Computed values

## Rb2LiCrBr6 (space group P-3m1)
r2SCAN+U+rVV10 results
mean electron mass: 2.80 m_e

## Cs3KAg2P2 (space group Pm)
r2SCAN+D3(BJ)-ATM results
remark: doubtful
mean electron mass: 0.47 m_e

## MgNiCo3O8 (space group R-3m)
r2SCAN+U results
mean electron mass: 6.40 m_e

## KIrCl2F4 (space group P42/mcm)
r2SCAN meta-GGA results
mean electron mass: 11.00 m_e